{"compound": "SnO₂Se₂Cl₈", "space_group": "C2/c", "method": "r2SCAN+rVV10", "remark": "without LO-TO splitting", "highest optical phonon frequency at Γ [1/cm]": 814}
{"compound": "Ca2MgWO6", "space_group": "P21/c", "system": "electrons", "method": "r2SCAN + SOC", "Seebeck coefficient (1e+18 cm⁻³ doping, 900 K) [μV/K]": -804, "Seebeck coefficient (1e+19 cm⁻³ doping, 900 K) [μV/K]": -606, "Seebeck coefficient (1e+20 cm⁻³ doping, 900 K) [μV/K]": -408, "Seebeck coefficient (1e+21 cm⁻³ doping, 900 K) [μV/K]": -217}
{"compound": "InGa₆As₅Sb₂", "space_group": "Imm2", "system": "+2% biaxial strain in the (001) plane", "method": "PBEsol", "lowest Γ-point phonon frequency excluding acoustic modes (imaginary reported as negative) [1/cm]": 34.47}
{"compound": "FePtSi", "space_group": "P63/mmc", "method": "r2SCAN", "electronic density of states near the Fermi level (within about 0.2 eV) [states/eV per atom]": 0.647, "spin polarization near the Fermi level [%]": -59.76, "maximum local spin moment [Bohr magnetons]": 2.941}
{"compound": "CsMn₂SbBr₂", "space_group": "P222", "method": "r2SCAN", "magnetic moment per atom [μ_B/atom]": 0.00}
{"compound": "CaSn₃Se₄", "space_group": "Pm", "method": "r2SCAN+rVV10", "energy above the ground-state hull [meV/atom]": 43, "atomization energy per atom [eV atom⁻¹]": 3.83, "mass density [g/cm³]": 5.50, "formation enthalpy with spin-orbit coupling [eV atom⁻¹]": -0.892}
{"compound": "ScMgIr2", "space_group": "Fm-3m", "method": "r2SCAN", "average Sc Bader charge [e]": 1.62, "average Mg Bader charge [e]": 1.62, "average Ir Bader charge [e]": -1.62}
{"compound": "cubic titanium nitride (100)/cubic ruthenium monosilicide (100)", "method": "r2SCAN+rVV10", "remark": "this method failed a lab check: work of separation", "W_sep [J/m2]": 2.25}
{"compound": "CsBaI₃", "space_group": "Pnma", "method": "r2SCAN", "magnetic moment per atom [μ_B/atom]": 0.00}
{"compound": "WReB₄", "space_group": "Pmma", "method": "time-dependent r2SCAN", "energy of the dominant peak in the electron energy-loss spectrum from time-dependent DFT [eV]": 26.6}
{"compound": "single-layer tin monoxide contacted by rhodium (110)", "method": "r2SCAN+rVV10", "unrelaxed work of adhesion [J/m2]": 2.317, "interlayer distance [Å]": 1.801, "work function Φ of the contact [eV]": 4.545}
{"compound": "MgSiAsP", "space_group": "Cc", "system": "C-on-P substitution, in the growth that favours it most", "method": "r2SCAN with HSE06 band edges", "formation energy at the VBM for charge state +1 [eV]": 3.76, "formation energy at the VBM for charge state 0 [eV]": 2.98, "formation energy at the VBM for charge state -1 [eV]": 3.03}
{"compound": "Ir₂CoNi", "space_group": "C2/m", "system": "-0.75% uniaxial strain along [100]", "method": "MACE-MPA-0 (machine-learned potential)", "lowest Γ-point phonon frequency excluding acoustic modes (imaginary reported as negative) [1/cm]": 111.0}
{"compound": "Ag₂HgSiSe₃S", "space_group": "Cm", "method": "r2SCAN", "electronic band gap at the r2SCAN level without SOC [eV]": 0.66}
{"compound": "Ac3Ni2MnO9", "space_group": "P-3m1", "method": "r2SCAN+U", "maximum ρλ over the transport axes [×10⁻¹⁶ Ω m²]": 121, "current spin polarization [%]": 100}
{"compound": "MoFeSi", "space_group": "F-43m", "system": "at 300 K", "method": "r2SCAN", "size of cubic forces relative to harmonic forces in per cent for classical thermal motion": 10, "percentage share of four-phonon interactions in the scattering of heat-conducting phonons": 2, "percentage of lattice thermal conductivity from wave-like tunnelling": 0.00}
{"compound": "Pd₅CdAl₄", "space_group": "P4/mmm", "method": "r2SCAN", "plasma energy [eV]": 7.22, "root-mean-square Fermi velocity [×10⁵ m/s]": 9.74, "ρλ [×10⁻¹⁶ Ω m²]": 9.37, "smallest principal plasma frequency [eV]": 6.79, "ħω_p (max) [eV]": 7.43, "ρλ along the most favorable axis [×10⁻¹⁶ Ω m²]": 8.61}
{"compound": "ZrRh₆Si₄", "space_group": "P-6m2", "method": "r2SCAN", "shortest Rh–Si bond length [Å]": 2.36, "shortest Zr–Rh bond length [Å]": 2.99}
{"compound": "Ba₃In₄Sn₄", "space_group": "Immm", "method": "r2SCAN", "average Ba Bader charge [e]": 1.23, "average In Bader charge [e]": -0.13, "average Sn Bader charge [e]": -0.80}
{"compound": "chalcopyrite BeSnAs₂", "space_group": "I-42d", "system": "Sn-site vacancy", "method": "r2SCAN with HSE06 band edges", "ZPL for capture of a valence-band hole (initial charge state -3) [eV]": 1.10, "reorganization energy for hole capture by the q = -3 defect [eV]": 0.08, "PL peak position for radiative hole capture by the -3 charge state [eV]": 1.02, "full width at half maximum of the emission band at 300 K for hole capture at charge -3 [eV]": 0.15}
{"compound": "Ti9InAl2", "space_group": "P4/mmm", "method": "r2SCAN", "electric field gradient Vzz at In [×10²¹ V/m²]": 1.16, "η of the EFG at In": 0.00, "absolute value of the nuclear quadrupole coupling constant of indium [MHz]": 21.7, "maximum indium nuclear quadrupole resonance (NQR) frequency [MHz]": 3.61, "electric field gradient Vzz at Al [×10²¹ V/m²]": -0.31, "η of the EFG at Al": 0.00}
{"compound": "C₅H₆O₄", "space_group": "P-1", "method": "r2SCAN+rVV10", "hole effective mass along a direction 16° from [01−1] [m₀]": 4.0, "hole effective mass along a direction 11° from [111] [m₀]": 7.4, "hole effective mass along a direction 24° from [10−1] [m₀]": 26}
{"compound": "GeBrF", "space_group": "P2₁/m", "method": "r2SCAN+rVV10", "absolute value of the nuclear quadrupole coupling constant of bromine [MHz]": 220, "maximum bromine nuclear quadrupole resonance (NQR) frequency [MHz]": 110, "electric field gradient Vzz at F [×10²¹ V/m²]": 15.9, "η of the EFG at F": 0.02}
{"compound": "SrIn6Sn5", "space_group": "Immm", "method": "r2SCAN", "unscreened Drude ħω_p [eV]": 5.40, "smallest principal Drude plasma energy ħω_p [eV]": 4.94, "lowest-energy plasmon [eV]": 11.82, "LSPR quality factor −ε′/ε″ (λ = 633 nm)": 0.91, "solar absorptance at zero transmittance [%]": 19, "visible light transmission (VLT) through a 10 nm film [%]": 11}